DFT results

* NbPdAu (space group Pnma, #62): r2SCAN energy above hull 0.0 meV/atom, cohesive energy 4.99 eV/atom, states at Fermi level 0.51 per eV per atom, unenhanced Sommerfeld coefficient 3.60 mJ/(mol K²), density 13.43 g/cm³, formation energy with spin-orbit coupling -0.365 eV/atom
* MnMoN<sub>2</sub> (space group Pbcm, #57): r2SCAN vibrational entropy (50 K) 2.8 J/(mol K), vibrational entropy (100 K) 14.0 J/(mol K), vibrational entropy (200 K) 42.0 J/(mol K), vibrational entropy (298 K) 68.4 J/(mol K), vibrational entropy (600 K) 127.6 J/(mol K), vibrational entropy (1000 K) 176.0 J/(mol K)
* RuCu3Si3 (space group R3): PET-MAD, harmonic, at constant volume, on a structure that the potential relaxed and DFT didn't harmonic heat capacity at 298 K by a learned potential 156.8 J/(mol K)
* Ba<sub>3</sub>BiSb<sub>2</sub>O<sub>9</sub> (space group P-3m1, #164): r2SCAN energy above hull 66 meV/atom, cohesive energy 4.78 eV/atom, states at Fermi level 0.19 per eV per atom, unenhanced Sommerfeld coefficient 6.9 mJ/(mol K²), density 7.14 g/cm³, formation energy with spin-orbit coupling -2.142 eV/atom
* Pd3SnH (space group Pm-3m), element: Pd: r2SCAN, harmonic, at constant volume harmonic heat capacity at 298 K by r2SCAN 115.0 J/(mol K)
* LaCu<sub>8</sub>Al<sub>4</sub> (space group I4/mmm, #139): r2SCAN energy above hull 124 meV/atom, cohesive energy 4.02 eV/atom, states at Fermi level 0.40 per eV per atom, unenhanced Sommerfeld coefficient 12.2 mJ/(mol K²), density 6.65 g/cm³
* laffittite (AgHgAsS<sub>3</sub>): r2SCAN vibrational entropy (50 K) 51.6 J/(mol K), vibrational entropy (100 K) 105.0 J/(mol K), vibrational entropy (200 K) 183.6 J/(mol K), vibrational entropy (298 K) 237.6 J/(mol K), vibrational entropy (600 K) 337.8 J/(mol K), vibrational entropy (1000 K) 413.4 J/(mol K)
* La<sub>2</sub>ZnTi<sub>2</sub>O<sub>8</sub> (space group P-4m2, #115): r2SCAN isochoric heat capacity (50 K) 39 J/(mol K), isochoric heat capacity (100 K) 112 J/(mol K), isochoric heat capacity (200 K) 209 J/(mol K), isochoric heat capacity (298 K) 256 J/(mol K), isochoric heat capacity (600 K) 303 J/(mol K), isochoric heat capacity (1000 K) 316 J/(mol K)